Computed values

Compound, Symmetry, System, Method, Result
Ga3AlN4, I-42m, +1.2% biaxial strain in the (001) plane, PBEsol, "energy difference ΔE with respect to the unstrained lattice 2.418 meV atom⁻¹; average in-plane normal stress (+ tensile, − compressive) 3.007 GPa"
GeSiO4, I-4, -, r2SCAN + spin-orbit coupling, SOC-induced valence-band spin splitting 9 meV; energy separation of the spin-split conduction bands 0.00 meV